{"compound": "Th5SiSb3", "space_group": "C2/m", "method": "r2SCAN+rVV10", "formation energy per atom [eV per atom]": -0.87}
{"compound": "Lu2IrH3 (lutetium iridium hydride)", "space_group": "Immm", "method": "r2SCAN+rVV10", "formation energy per atom [eV per atom]": -0.76}
{"compound": "magnesium hexafluorosilicate", "space_group": "P-31c", "method": "r2SCAN", "formation energy per atom [eV per atom]": -3.59}
{"compound": "WPdSi (tungsten palladium silicide)", "space_group": "F-43m", "method": "PBEsol", "formation energy per atom [eV per atom]": 0.52}
{"compound": "NaVF6 (sodium vanadium fluoride)", "space_group": "R-3", "system": "ISPIN = 1", "method": "r2SCAN+U", "formation energy per atom [eV per atom]": -2.93}
{"compound": "MgBe2O3 (magnesium beryllium oxide)", "space_group": "Imm2", "method": "HSE06", "formation energy per atom [eV per atom]": -2.72}
{"compound": "Gd2Pt3AuGe4 (gadolinium platinum gold germanide)", "space_group": "P-4m2", "method": "r2SCAN", "formation energy per atom [eV per atom]": -0.84}
{"compound": "Sr2Pt3O8 (strontium platinum oxide)", "space_group": "R-3m", "method": "r2SCAN", "formation energy per atom [eV per atom]": -1.49}